With MACE-MPA-0 (machine-learned potential), we obtain for ZrCuSiP [P4/nmm] a volume of the conventional unit cell of 122.1 Å³ and a number of formula units Z of 2.

Calculations on Zn$_3$InScO$_6$ [R3m] with r²SCAN yield a unit-cell volume (hexagonal axes, Z = 3) of 409.0 Å³ and a volume per atom of 12.39 Å³.

With r²SCAN, we obtain for Er2NiSn6 [Cmmm] a volume of the conventional unit cell of 426.8 Å³ and a number of atoms in the cell of 18.

With optB88-vdW, we obtain for Co$_2$Ir [P$\bar{6}$m2] (remark: not the ground state) a unit cell volume (6 atoms) of 74.17 Å³.

With LDA+U, we obtain for Pb$_2$ZrTiO$_6$ [P4mm] a volume of the conventional unit cell (10 atoms) of 131.1 Å³ and a volume per atom of 13.11 Å³.

Calculations on RbGaGeCl$_6$ [P312] with LDA yield a unit cell volume (9 atoms) of 251.2 Å³.

Calculations on KV$_2$OF$_5$ [Imma] with r2SCAN+rVV10 yield a unit cell volume of 530.3 Å³, a number of atoms in the cell of 36 and a volume per atom of 14.73 Å³.

Calculations on MgHgO$_2$ [R$\bar{3}$m] with LDA yield a cell volume V (hexagonal axes, 12 atoms) of 156.2 Å³.

Calculations on Ba$_2$Si$_3$O$_8$ [P2$_1$] with PBEsol+D3(BJ) yield a cell volume of 777.8 Å³ and a number of formula units Z of 4.

Calculations on Y$_2$MgSiO$_6$ [Cmc2$_1$] with r2SCAN+U yield a unit cell volume of 511.2 Å³ and a number of atoms in the cell of 40.

With r2SCAN+rVV10, we obtain for ZrCl3 [P63/mcm] a cell volume V (Z = 2) of 209.6 Å³ and a volume per atom of 26.20 Å³.

Calculations on GaBiTe$_2$ [C2/m] with LDA yield a volume of the conventional unit cell (8 atoms) of 233.0 Å³.

With SevenNet-0 (machine-learned potential), we obtain for SnSiO4 [C2/m] a cell volume V (24 atoms) of 480.6 Å³.

Calculations on Mn2Pt2SbTe [P-4m2] with r²SCAN yield a cell volume (6 atoms) of 123.0 Å³.

Calculations on MnGe$_4$S$_2$Se$_3$ [R3m] with HSE06 (remark: not the ground state) yield a conventional cell volume (hexagonal axes) of 646.9 Å³, a number of formula units Z of 3 and a volume per atom of 21.56 Å³.

With r2SCANh, we obtain for LiRhSeS [P3m1] a unit cell volume of 67.36 Å³, a number of atoms in the cell of 4 and a volume per atom of 16.84 Å³.